Computed values

compound & space group & theory & computed electron polaron level relative to the valence band maximum, with any spin-orbit correction to Eg [eV] \\
\hline
triclinic YBiSc₂B₄O₁₂ & #2 & derived from HSE06, and from the study of self-trapping (r²SCAN, with the carrier's self-interaction removed), with any spin-orbit correction & 1.94 \\